cubic CdF<sub>2</sub>
functional: DFT-r2SCAN
upper limit of the phonon spectrum: 407 1/cm
highest long-wavelength LO phonon frequency ω<sub>LO</sub>: 388 1/cm
average phonon frequency: 225 1/cm
Debye characteristic temperature from the first moment of the phonon spectrum: 432 K
widest phononic band gap: 0 1/cm
zero-point energy (ZPE): 41.8 meV per atom
measured: zone-centre LO phonon = 384 cm⁻¹ (fluorite, single crystal, 295 K), Debye temperature = 322.7 K (fluorite, 295 K, from elastic constants, Hill average of single-crystal constants, ultrasonic pulse)

Mg<sub>3</sub>VO<sub>4</sub> (space group Cmmm, no. 65)
functional: r²SCAN+U
upper limit of the phonon spectrum: 684 1/cm
highest long-wavelength LO phonon frequency ω<sub>LO</sub>: 684 1/cm
average phonon frequency: 386 1/cm
Debye characteristic temperature from the first moment of the phonon spectrum: 741 K
widest phononic band gap: 0 1/cm
zero-point energy (ZPE): 71.8 meV per atom

Nb<sub>3</sub>B<sub>2</sub> (space group P4/mbm, no. 127)
functional: DFT-r2SCAN
upper limit of the phonon spectrum: 648 1/cm
average phonon frequency: 345 1/cm
Debye characteristic temperature from the first moment of the phonon spectrum: 661 K
widest phononic band gap: 173 1/cm
zero-point energy (ZPE): 64.1 meV per atom
constant-volume specific heat capacity at 298 K: 0.325 J/(g K)

Mg<sub>14</sub>ZnFeO<sub>16</sub> (space group P4/mmm, no. 123)
functional: r²SCAN+U
upper limit of the phonon spectrum: 689 1/cm
highest long-wavelength LO phonon frequency ω<sub>LO</sub>: 681 1/cm
average phonon frequency: 384 1/cm
Debye characteristic temperature from the first moment of the phonon spectrum: 736 K
widest phononic band gap: 0 1/cm
zero-point energy (ZPE): 71.3 meV per atom

cubic BaCl<sub>2</sub> (space group Fm-3m, no. 225)
functional: r²SCAN+rVV10
upper limit of the phonon spectrum: 210 1/cm
highest long-wavelength LO phonon frequency ω<sub>LO</sub>: 210 1/cm
average phonon frequency: 125 1/cm
Debye characteristic temperature from the first moment of the phonon spectrum: 241 K
widest phononic band gap: 0 1/cm
zero-point energy (ZPE): 23.3 meV per atom

Bi<sub>2</sub>GeO<sub>5</sub> (space group Cmc2<sub>1</sub>, no. 36)
functional: DFT-r2SCAN
upper limit of the phonon spectrum: 864 1/cm
highest long-wavelength LO phonon frequency ω<sub>LO</sub>: 861 1/cm
average phonon frequency: 314 1/cm
Debye characteristic temperature from the first moment of the phonon spectrum: 603 K
widest phononic band gap: 139 1/cm
zero-point energy (ZPE): 58.4 meV per atom